Computed values

Task: estimate the DFT (r2SCAN) result for Y3VCo8 in R-3m.
Answer: unit cell volume (hexagonal axes, 36 atoms) 536.8 Å³